Computed values

* HfO2, Hf migration by the vacancy mechanism, polar orthorhombic, charge -4: RPA+ on r2SCAN's orbitals (remark: not checked against measurements) E$_m$ (shortest jump, 3.41 Å) 2.97 eV